At the LDA level, Pt5Cu [P4/mmm] shows a cell volume V of 85.36 Å³, a number of formula units Z of 1 and a volume per atom of 14.23 Å³.
At the r2SCAN level, Nb₃Ge₅As [C2] shows a cell volume V of 292.2 Å³ and a number of formula units Z of 2.
At the PET-OMat-S+D3(BJ) (machine-learned potential) level, In₄Se₃S [P3m1] shows a cell volume V (8 atoms) of 228.1 Å³.
At the r2SCAN level, Rb₂Cd₂Si₂O₇ [P3̄1m] shows a cell volume V (13 atoms) of 175.5 Å³ and a volume per atom of 13.50 Å³.